Simulation summary

Calculations on the Mg-Cu compound MgCu (No. 221) with r²SCAN yield an absorption of a small sphere in water (400 to 700 nm) of 12 μm²/μm³ and an absorption of a small sphere in water (700 to 1350 nm) of 2.9 μm²/μm³.
Calculations on lithium nickel silicide (LiNi$_6$Si$_6$) (No. 191) with r²SCAN yield a reflectance (450 nm) of 40 %, a reflectance (550 nm) of 45 %, a reflectance (633 nm) of 53 % and a reflectance (650 nm) of 56 %.
With r2SCAN+rVV10, we obtain for strontium tin telluride (Sr$_4$SnTe$_5$) (No. 139) a bulk modulus of 38 GPa.
Calculations on a cerium-for-bismuth substitution in Bi3B5O12 (Pnma, #62) (site 8d at 0.01 0.51 0.6) with r2SCAN+rVV10 with HSE06 band edges yield an emission width at 300 K (electron capture at charge +1) of 0.67 eV.